a-S18Si31Te51; r²SCAN+rVV10 (remark: a learned potential made the glass); mass density: 3.909 g/cc; E: 15.656 GPa; mean coordination: 2.633; mean bond length ⟨d⟩: 2.444 Å; ΔE_form: -0.147 eV atom⁻¹
amorphous Ge35Si13Sb11Se29.5Te11.5; a learned potential; mass density: 4.574 g/cc; number density of atoms: 34.246 atoms/nm³; mean coordination number ⟨r⟩: 3.141
Ba2CuZn3Sn4 (space group P-4m2, tetragonal); r²SCAN; ρ: 6.70 g/cc
VSnO4 (space group Pmc2_1, orthorhombic); r²SCAN; ρ: 5.359 g/cc; mean nearest-neighbour (NN) spacing: 1.941 Å; a-axis length: 3.072 Å; unit-cell parameter b: 4.913 Å; lattice constant c: 9.593 Å; average Sn-site bond length (6 nearest neighbors): 2.059 Å
CaMgPd2O6 (space group Amm2, orthorhombic); HSE06; ρ: 5.905 g/cc; mean nearest-neighbour (NN) spacing: 2.017 Å; a-axis length: 7.196 Å; unit-cell parameter b: 3.023 Å; lattice constant c: 9.650 Å; average Mg-site bond length (8 nearest neighbors): 2.305 Å
TaVFe4 (space group F-43m, cubic); r²SCAN; ρ: 9.78 g/cc; E_compound − E_competing phases: 100 meV/atom; energy of cohesion: 5.23 eV atom⁻¹; DOS at EF: 0.89 per eV per atom
Ta3S2 (space group I4/mmm, tetragonal); vdW-DF-cx; ρ: 12.23 g/cc; E_compound − E_competing phases: 115 meV/atom; DOS at EF: 0.46 per eV per atom
KGdS2 (space group R-3m, rhombohedral); r²SCAN; ρ: 4.08 g/cc; E_compound − E_competing phases: -201 meV/atom; energy of cohesion: 4.84 eV atom⁻¹
ScCo3Al4 (space group Im-3m, cubic); r²SCAN; ρ: 5.148 g/cc; mean nearest-neighbour (NN) spacing: 2.585 Å; a-axis length: 5.969 Å; mean interatomic distance between scandium and its 8 nearest neighbouring atoms: 2.585 Å; mean interatomic distance between cobalt and its 8 nearest neighbouring atoms: 2.585 Å
AcSbS3 (space group I4/mcm, tetragonal); r²SCAN+rVV10; ρ: 5.72 g/cc; E_compound − E_competing phases: 162 meV/atom; energy of cohesion: 4.45 eV atom⁻¹; DOS at EF: 0.01 per eV per atom
RuNF2 (space group C2/c, monoclinic); r²SCAN+rVV10; ρ: 5.25 g/cc; E_compound − E_competing phases: -104 meV/atom; energy of cohesion: 4.68 eV atom⁻¹
LiAgAl2S4 (space group I-4); r²SCAN; ρ: 3.00 g/cc; E_compound − E_competing phases: 0 meV/atom; energy of cohesion: 4.13 eV atom⁻¹
GaSnTaO6 (space group Pnc2, orthorhombic); r²SCAN+rVV10; ρ: 7.83 g/cc; E_compound − E_competing phases: 28 meV/atom; energy of cohesion: 6.00 eV atom⁻¹
ordered Ba2Mg0.5Zn0.5 (space group P4/mmm, tetragonal); r²SCAN; ρ: 3.75 g/cc
Tm2Hg (space group I4/mmm); r²SCAN+rVV10; ρ: 11.48 g/cc; DOS at EF: 0.63 per eV per atom
Ag2ZnPbTe4 (space group I-4); r²SCAN; ρ: 6.280 g/cc; mean nearest-neighbour (NN) spacing: 2.716 Å; a-axis length: 6.452 Å; lattice constant c: 12.69 Å; average Pb-site bond length (4 nearest neighbors): 2.908 Å